Calculated properties

## FeGa3As4 (#115)
r²SCAN+rVV10 results
cell volume V (8 atoms): 177.4 Å³

## SrPd2As2 (#129)
SevenNet-l3i5 (machine-learned potential) results
volume of the conventional unit cell: 205.3 Å³
number of atoms in the cell: 10

## Ge2MgS2Te (#156)
DFT-HSE06 results
unit cell volume (Z = 1): 136.0 Å³

## La2PdGa12 (#125)
DFT-r2SCAN results
conventional cell volume (30 atoms): 587.1 Å³